DFT results

| Compound | Space group | Theory | Result |
|---|---|---|---|
| MnRhPtIn | F-43m | DFT (PBEsol) | volume of the unit cell (16 atoms) 245.7 Å³; volume per atom 15.36 Å³ |
| orthorhombic B<sub>2</sub>NAs | Pmn2<sub>1</sub>, No. 31 | DFT (PBEsol) | unit cell volume 75.76 Å³; number of formula units Z 2 |
| K2AgCoF6 | Fm-3m | DFT (PBE) | volume of the conventional unit cell 638.4 Å³; number of atoms in the cell 40 |
| Sr3In3Ga2 | Cmcm | r2SCAN meta-GGA | volume of the conventional unit cell 922.2 Å³; number of formula units Z 4 |
| orthorhombic Th<sub>3</sub>Si<sub>5</sub>Te | Ama2, No. 40 | r²SCAN+rVV10 | unit cell volume (36 atoms) 830.9 Å³ |
| tetragonal Ni<sub>12</sub>AlSb<sub>3</sub> | P4/mmm, No. 123 | DFT (PBEsol) | cell volume (16 atoms) 192.8 Å³ |
| rock-salt LaP | Fm-3m | optB88-vdW | cell volume V 223.1 Å³; number of atoms in the cell 8 |
| tetragonal ZrTi<sub>2</sub>N<sub>3</sub> | I4/mmm, No. 139 | DFT (PBEsol) | conventional cell volume 123.4 Å³; number of atoms in the cell 12 |
| rhombohedral BaBi<sub>2</sub>O<sub>4</sub> | R-3m, No. 166 | r²SCAN+D4 | conventional cell volume (hexagonal axes, 21 atoms) 427.7 Å³ |
| rhombohedral Ga<sub>5</sub>P<sub>3</sub>As<sub>2</sub> | R3m, No. 160 | PET-MAD-S 1.6 (machine-learned potential) | volume of the unit cell (hexagonal axes) 636.6 Å³; number of formula units Z 3 |
| tetragonal Na<sub>2</sub>BrF | P4/mmm, No. 123 | DFT (PBEsol) | unit cell volume 82.28 Å³; number of formula units Z 1 |
| hexagonal NaAu<sub>5</sub> | P6/mmm, No. 191 | DFT-LDA | volume of the conventional unit cell (6 atoms) 118.2 Å³ |
| Li4ZrS4 | I-42m | r2SCAN meta-GGA | volume of the conventional unit cell (Z = 2) 397.1 Å³ |
| Mg2CdZnSe4 | Amm2 | OFR2 | cell volume V (16 atoms) 406.7 Å³ |
| orthorhombic TiAg<sub>6</sub>Al<sub>5</sub> | Cmmm, No. 65 | optPBE-vdW | cell volume V 411.1 Å³; number of atoms in the cell 24 |
| CsCl-type RbBr | Pm-3m | r²SCAN+SOC | volume of the unit cell 70.35 Å³; number of formula units Z 1 |